DFT results

Pd3Pt7 (No. 12)
functional: r2SCAN meta-GGA
conventional cell volume (20 atoms): 303.0 Å³
volume per atom: 15.15 Å³

Ti2Al3 (Fmmm)
functional: MACE-MPA-0 (machine-learned potential)
conventional cell volume: 319.2 Å³
number of formula units Z: 4

TlAsSe2 (No. 4)
functional: r2SCAN meta-GGA
conventional cell volume (16 atoms): 487.2 Å³

TaCoAl5 (No. 123)
functional: optB88-vdW
conventional cell volume (Z = 1): 109.6 Å³

CaMgSi (P4/nmm)
functional: vdW-DF-cx
conventional cell volume (Z = 2): 138.0 Å³
volume per atom: 23.00 Å³

Pd2PtNi9 (No. 123)
functional: EAM (force field)
conventional cell volume: 141.7 Å³
number of atoms in the cell: 12

Y2CTe (R-3m)
functional: r2SCAN+rVV10
conventional cell volume (hexagonal axes, 12 atoms): 266.2 Å³
volume per atom: 22.18 Å³

GaB3N2Sb2 (No. 25)
functional: rVV10
conventional cell volume: 128.1 Å³
number of atoms in the cell: 8
volume per atom: 16.02 Å³